With r²SCAN, we obtain for TiMnSi₂ (space group #71) a largest local spin moment inside an integration sphere of 1.95 μ_B and a stabilization energy of the best altermagnetic state over the best competing magnetic state of -16 meV per magnetic atom. Calculations on LaFeAl (space group C2/m) with r²SCAN yield a largest local spin moment inside an integration sphere of 2.32 μ_B. With r²SCAN, we obtain for Ti₆InGa (space group #200) a largest local spin moment inside an integration sphere of 0.62 μ_B. With r²SCAN, we obtain for Mg₃NiPt₁₂ (space group #123) a largest local spin moment inside an integration sphere of 0.96 μ_B. Calculations on Li₂RuBr₆ (space group #162) with r2SCAN+rVV10 yield a largest local spin moment inside an integration sphere of 1.39 μ_B. With r2SCAN+U, we obtain for BiCr₂SbO₈ (space group #65) a largest local spin moment inside an integration sphere of 2.42 μ_B. Calculations on Cr2S3 (space group P21/m) with r²SCAN yield a largest local spin moment inside an integration sphere of 2.71 μ_B. Experiment gives Cr2S3 (β, R-3) an ordered moment of 1.36 μB (for Cr, 4.2 K, Cr II site). Calculations on LiOsCl₆ (space group #12) with r2SCAN+rVV10 yield a largest local spin moment inside an integration sphere of 1.57 μ_B. With r2SCAN+U, we obtain for YCu₃(OH)₆Cl₃ (space group #164) a largest local spin moment inside an integration sphere of 0.73 μ_B. Calculations on CaLa3Co2O8 (space group Cm) with r2SCAN+U yield a largest local spin moment inside an integration sphere of 2.41 μ_B. With r²SCAN, we obtain for FeIrZn (space group Cmcm) a largest local spin moment inside an integration sphere of 3.10 μ_B. With r2SCAN+U, we obtain for LaCuF5 (space group C2/c) a largest local spin moment inside an integration sphere of 0.81 μ_B, an average spin splitting within 1 eV below the valence band maximum of 0.016 eV, a mean spin-splitting energy over the first 1 eV of the unoccupied bands of 0.006 eV and a stabilization energy of the best altermagnetic state over the best competing magnetic state of 0.0 meV per magnetic atom. With r2SCAN+U, we obtain for Ba₃BiFe₂O₈ (space group #164) a largest local spin moment inside an integration sphere of 3.54 μ_B. With r2SCAN+U, we obtain for LaCoB₃O₇ (space group #67) a largest local spin moment inside an integration sphere of 2.56 μ_B and a stabilization energy of the best altermagnetic state over the best competing magnetic state of -0.9 meV per magnetic atom. Calculations on HgV₂Te₄ (space group #12) with r2SCAN+rVV10 yield a largest local spin moment inside an integration sphere of 1.95 μ_B. Calculations on CrRhIr₆ (space group #123) with r²SCAN yield a largest local spin moment inside an integration sphere of 2.34 μ_B. Calculations on AcSnRuO₆ (space group #163) with r²SCAN yield a largest local spin moment inside an integration sphere of 1.60 μ_B. Calculations on MnSn5Se6 (space group C2/m) with r2SCAN+rVV10 yield a largest local spin moment inside an integration sphere of 4.42 μ_B. With r2SCAN+rVV10, we obtain for Tl₃OsBr₇ (space group #1) a largest local spin moment inside an integration sphere of 1.17 μ_B. With r²SCAN, we obtain for Ti₂Fe₂RhIrGa₂ (space group #115) a largest local spin moment inside an integration sphere of 0.80 μ_B. With r²SCAN, we obtain for MnPdAs₆ (space group #12) a largest local spin moment inside an integration sphere of 2.87 μ_B, an average spin splitting within 1 eV below the valence band maximum of 0.124 eV, a mean spin-splitting energy over the first 1 eV of the unoccupied bands of 0.095 eV and a stabilization energy of the best altermagnetic state over the best competing magnetic state of 25 meV per magnetic atom. Calculations on Ti₄Cr₂C₃P₃ (space group #15) with r²SCAN yield a largest local spin moment inside an integration sphere of 1.69 μ_B and a stabilization energy of the best altermagnetic state over the best competing magnetic state of -116 meV per magnetic atom. With r²SCAN, we obtain for YMg14Nb (space group Amm2) a largest local spin moment inside an integration sphere of 1.76 μ_B. Calculations on CrPSe4 (space group C2/m) with r2SCAN+rVV10 yield a largest local spin moment inside an integration sphere of 2.87 μ_B. With r2SCAN+U+rVV10, we obtain for CsNiBr₃ (space group #194) a largest local spin moment inside an integration sphere of 1.63 μ_B and a stabilization energy of the best altermagnetic state over the best competing magnetic state of -1.3 meV per magnetic atom. Calculations on V₂FeSi (space group #40) with r²SCAN yield a largest local spin moment inside an integration sphere of 1.73 μ_B and a stabilization energy of the best altermagnetic state over the best competing magnetic state of -90 meV per magnetic atom. Calculations on TlCu₂O₂ (space group #74) with r2SCAN+U yield a largest local spin moment inside an integration sphere of 0.62 μ_B and a stabilization energy of the best altermagnetic state over the best competing magnetic state of -17 meV per magnetic atom. With r²SCAN, we obtain for NbCoIr (space group #194) a largest local spin moment inside an integration sphere of 1.09 μ_B. With r2SCAN+rVV10, we obtain for CrNbS₄ (space group #10) a largest local spin moment inside an integration sphere of 2.58 μ_B. With r2SCAN+U, we obtain for CoGaF5 (space group C2/c) a largest local spin moment inside an integration sphere of 2.61 μ_B. Calculations on Ca₂LaFe₃O₈ (space group #26) with r2SCAN+U yield a largest local spin moment inside an integration sphere of 3.87 μ_B and a stabilization energy of the best altermagnetic state over the best competing magnetic state of -23 meV per magnetic atom. With r2SCAN+U, we obtain for Mn2Ta2O7 (space group C2/m) a largest local spin moment inside an integration sphere of 4.18 μ_B.